Calculated properties

We ran CHGNet 0.3.0 (machine-learned potential) on Sr2RhO4 (space group I4/mmm) and found that its volume of the conventional unit cell (Z = 2) is 198.5 Å³.